First-principles data

[r2SCAN] tetragonal CuAuGa (P42/mmc): ε2^inter(3 eV) = 7.8, ε2^inter(5 eV) = 4.9
[r2SCAN] Sc2RhGa (Fm-3m): ε2^inter(0.5 eV) = 63, ε2^inter(0.75 eV) = 48, ε2^inter(1 eV) = 16, ε2^inter(1.25 eV) = 8.5, ε2^inter(1.5 eV) = 7.2, ε2^inter(2 eV) = 5.7
[r2SCAN] Ca3MgCu (P21/m): ε2^inter(3 eV) = 2.4, ε2^inter(5 eV) = 2.9
[r2SCAN] tetragonal MgRu2Ga2 (P4/mbm): ε2^inter(3 eV) = 9.4, ε2^inter(5 eV) = 9.3